DFT results

compound; space group; functional; volume of the conventional unit cell [Å³]; number of atoms in the cell; volume per atom [Å³]
ZrTiZnGa; I-4m2; r²SCAN; 135.3; 8; 16.91